Task: estimate the HSEsol result for CuCdSe2O6 (P21/c, No. 14).
Answer: Cu spin moment 0.74 μ_B